Computed values

At the DFT-r2SCAN level, Mg3Ga4Ge2 (magnesium gallium germanide) in No. 189 shows an unscreened Drude plasma energy of 5.89 eV, a smallest eigenvalue of the unscreened plasma frequency tensor of 5.74 eV, a lowest volume plasmon energy Ep of 14.25 eV, a quasi-static Q_LSPR (−ε1/ε2) at 633 nm of 0.08, an αs (opaque sample) of 32 % and a visible light transmission (VLT) through a 10 nm film of 8 %.
At the DFT-r2SCAN level, intermetallic Mg2Ag6Al in No. 136 shows an unscreened Drude plasma energy of 6.19 eV, a smallest eigenvalue of the unscreened plasma frequency tensor of 5.78 eV, a lowest volume plasmon energy Ep of 7.94 eV, a quasi-static Q_LSPR (−ε1/ε2) at 633 nm of 1.5, an αs (opaque sample) of 21 % and a visible light transmission (VLT) through a 10 nm film of 32 %.
At the DFT-r2SCAN level, Ta3Sn in P4/mmm shows an unscreened Drude plasma energy of 4.04 eV, a smallest eigenvalue of the unscreened plasma frequency tensor of 3.76 eV, a lowest volume plasmon energy Ep of 19.77 eV, an αs (opaque sample) of 43 %, a visible light transmission (VLT) through a 10 nm film of 19 % and a bandwidth of hyperbolic dispersion of 0.00 eV.
According to r²SCAN+rVV10, Y8As3PTe3 in No. 166 has an unscreened Drude plasma energy of 2.72 eV, a smallest eigenvalue of the unscreened plasma frequency tensor of 2.11 eV, a lowest volume plasmon energy Ep of 15.93 eV, an αs (opaque sample) of 61 %, a visible light transmission (VLT) through a 10 nm film of 61 % and a bandwidth of hyperbolic dispersion of 0.00 eV.
According to r²SCAN+rVV10, Pd3RhTe8 (palladium rhodium telluride) in No. 12 has an unscreened Drude plasma energy of 3.85 eV, a smallest eigenvalue of the unscreened plasma frequency tensor of 3.23 eV, a lowest volume plasmon energy Ep of 18.44 eV, a quasi-static Q_LSPR (−ε1/ε2) at 633 nm of 0.53, an αs (opaque sample) of 31 % and a visible light transmission (VLT) through a 10 nm film of 20 %.
At the DFT-r2SCAN level, MgNiGe (magnesium nickel germanide) in No. 62 shows an unscreened Drude plasma energy of 4.61 eV, a smallest eigenvalue of the unscreened plasma frequency tensor of 3.52 eV, a lowest volume plasmon energy Ep of 16.74 eV, a quasi-static Q_LSPR (−ε1/ε2) at 633 nm of 0.41, an αs (opaque sample) of 39 % and a visible light transmission (VLT) through a 10 nm film of 35 %.
At the DFT-r2SCAN level, intermetallic Au3Sn2 in No. 164 shows an unscreened Drude plasma energy of 6.86 eV, a smallest eigenvalue of the unscreened plasma frequency tensor of 6.70 eV, a lowest volume plasmon energy Ep of 10.78 eV, a quasi-static Q_LSPR (−ε1/ε2) at 633 nm of 0.79, an αs (opaque sample) of 24 % and a visible light transmission (VLT) through a 10 nm film of 17 %.
According to DFT-r2SCAN, intermetallic La4NiPt3 in No. 25 has an unscreened Drude plasma energy of 4.92 eV, a smallest eigenvalue of the unscreened plasma frequency tensor of 4.01 eV, a lowest volume plasmon energy Ep of 11.35 eV, an αs (opaque sample) of 45 %, a visible light transmission (VLT) through a 10 nm film of 29 % and a bandwidth of hyperbolic dispersion of 0.00 eV.
According to DFT-r2SCAN, Dy7Ir2Te2 (dysprosium iridium telluride) in No. 44 has an unscreened Drude plasma energy of 1.38 eV, a smallest eigenvalue of the unscreened plasma frequency tensor of 0.86 eV, a lowest volume plasmon energy Ep of 15.00 eV, an αs (opaque sample) of 51 %, a visible light transmission (VLT) through a 10 nm film of 41 % and a bandwidth of hyperbolic dispersion of 0.00 eV.
According to DFT-r2SCAN, orthorhombic CuSe has an unscreened Drude plasma energy of 3.23 eV, a smallest eigenvalue of the unscreened plasma frequency tensor of 1.36 eV, a lowest volume plasmon energy Ep of 1.75 eV, a width of the transparency window above the plasmon of 0.00 eV and an αs (opaque sample) of 60 %.
At the DFT-r2SCAN level, γ''-NbNi3 in I4/mmm shows an unscreened Drude plasma energy of 4.23 eV, a smallest eigenvalue of the unscreened plasma frequency tensor of 3.53 eV, a lowest volume plasmon energy Ep of 9.67 eV, an interband threshold energy Eib of 0.43 eV, an αs (opaque sample) of 42 % and a visible light transmission (VLT) through a 10 nm film of 10 %.
At the r²SCAN+rVV10 level, La3YSc3Se8 (lanthanum yttrium scandium selenide) in No. 166 shows an unscreened Drude plasma energy of 3.43 eV, a smallest eigenvalue of the unscreened plasma frequency tensor of 3.08 eV, a lowest volume plasmon energy Ep of 11.11 eV, an αs (opaque sample) of 55 %, a visible light transmission (VLT) through a 10 nm film of 83 % and a bandwidth of hyperbolic dispersion of 0.00 eV.
According to DFT-r2SCAN, intermetallic SrAgGa2 in No. 166 has an unscreened Drude plasma energy of 4.73 eV, a smallest eigenvalue of the unscreened plasma frequency tensor of 2.54 eV, a lowest volume plasmon energy Ep of 11.73 eV, a quasi-static Q_LSPR (−ε1/ε2) at 633 nm of 0.48, an αs (opaque sample) of 42 % and a visible light transmission (VLT) through a 10 nm film of 45 %.
At the DFT-r2SCAN level, intermetallic BaMg2Pt3 in No. 191 shows an unscreened Drude plasma energy of 5.11 eV, a smallest eigenvalue of the unscreened plasma frequency tensor of 4.03 eV, a lowest volume plasmon energy Ep of 2.31 eV, a width of the transparency window above the plasmon of 0.00 eV, a quasi-static Q_LSPR (−ε1/ε2) at 633 nm of 0.60 and an αs (opaque sample) of 36 %.
At the r²SCAN+rVV10 level, Rb3Ag2MgBr9 (rubidium silver magnesium bromide) in No. 164 shows an unscreened Drude plasma energy of 1.35 eV, a smallest eigenvalue of the unscreened plasma frequency tensor of 1.03 eV, a lowest volume plasmon energy Ep of 1.68 eV, a width of the transparency window above the plasmon of 0.12 eV, an αs (opaque sample) of 73 % and a visible light transmission (VLT) through a 10 nm film of 89 %.
At the DFT-r2SCAN level, La3ZnGa3Ge2 (lanthanum zinc gallium germanide) in No. 189 shows an unscreened Drude plasma energy of 2.13 eV, a smallest eigenvalue of the unscreened plasma frequency tensor of 2.03 eV, a lowest volume plasmon energy Ep of 13.48 eV, an αs (opaque sample) of 39 %, a visible light transmission (VLT) through a 10 nm film of 13 % and a bandwidth of hyperbolic dispersion of 0.00 eV.
At the r²SCAN+U level, Sr2NiAsO6 in Fm-3m shows an unscreened Drude plasma energy of 1.38 eV, a lowest volume plasmon energy Ep of 1.41 eV, a width of the transparency window above the plasmon of 2.60 eV, an αs (opaque sample) of 79 %, a visible light transmission (VLT) through a 10 nm film of 96 % and an interband ε2 averaged over 800–2500 nm of 5.1.
At the DFT-r2SCAN level, NdNi2B2C in No. 139 shows an unscreened Drude plasma energy of 4.64 eV, a smallest eigenvalue of the unscreened plasma frequency tensor of 3.77 eV, an αs (opaque sample) of 46 %, a visible light transmission (VLT) through a 10 nm film of 23 % and an interband ε2 averaged over 800–2500 nm of 12.
According to DFT-r2SCAN, intermetallic Cu5Al2 in No. 66 has an unscreened Drude plasma energy of 7.83 eV, a smallest eigenvalue of the unscreened plasma frequency tensor of 7.20 eV, a lowest volume plasmon energy Ep of 15.45 eV, a quasi-static Q_LSPR (−ε1/ε2) at 633 nm of 1.6, an αs (opaque sample) of 20 % and a visible light transmission (VLT) through a 10 nm film of 42 %.
According to DFT-r2SCAN, Ni5SnAs (nickel tin arsenide) in No. 123 has an unscreened Drude plasma energy of 3.78 eV, a smallest eigenvalue of the unscreened plasma frequency tensor of 3.71 eV, a lowest volume plasmon energy Ep of 16.94 eV, a quasi-static Q_LSPR (−ε1/ε2) at 633 nm of 0.37, an αs (opaque sample) of 39 % and a visible light transmission (VLT) through a 10 nm film of 29 %.
According to DFT-r2SCAN, intermetallic ScMgNiRh in No. 99 has an unscreened Drude plasma energy of 3.36 eV, a smallest eigenvalue of the unscreened plasma frequency tensor of 2.76 eV, a lowest volume plasmon energy Ep of 12.19 eV, a quasi-static Q_LSPR (−ε1/ε2) at 633 nm of 0.64, an αs (opaque sample) of 38 % and a visible light transmission (VLT) through a 10 nm film of 39 %.
According to DFT-r2SCAN, intermetallic SrCu5Ga7 in No. 44 has an unscreened Drude plasma energy of 5.34 eV, a smallest eigenvalue of the unscreened plasma frequency tensor of 5.18 eV, a lowest volume plasmon energy Ep of 14.24 eV, a quasi-static Q_LSPR (−ε1/ε2) at 633 nm of 0.48, an αs (opaque sample) of 29 % and a visible light transmission (VLT) through a 10 nm film of 14 %.
At the DFT-r2SCAN level, intermetallic Nb14PdPt in No. 65 shows an unscreened Drude plasma energy of 5.11 eV, a smallest eigenvalue of the unscreened plasma frequency tensor of 4.37 eV, a lowest volume plasmon energy Ep of 11.32 eV, a quasi-static Q_LSPR (−ε1/ε2) at 633 nm of 0.44, an αs (opaque sample) of 30 % and a visible light transmission (VLT) through a 10 nm film of 18 %.
At the r²SCAN+rVV10 level, intermetallic Ba2Rh3 in No. 164 shows an unscreened Drude plasma energy of 2.67 eV, a smallest eigenvalue of the unscreened plasma frequency tensor of 1.31 eV, a lowest volume plasmon energy Ep of 6.94 eV, a quasi-static Q_LSPR (−ε1/ε2) at 633 nm of 0.41 and an αs (opaque sample) of 43 %.